Computed values

LiNb3O8 (P2_1/c, monoclinic) / r2SCAN meta-GGA / unit-cell volume (Z = 4): 551.0 Å³ / volume per atom: 11.48 Å³
AsCsSr2 (R-3m, rhombohedral) / optB86b-vdW / unit-cell volume (hexagonal axes): 651.4 Å³ / number of formula units Z: 3
Cs2KRbMg2Cd2Sb4 (Fmm2) / r2SCAN meta-GGA / unit-cell volume: 1703 Å³ / number of formula units Z: 4
BaSe3Ti (C2/m, monoclinic) / r2SCAN+rVV10 / unit-cell volume (20 atoms): 517.4 Å³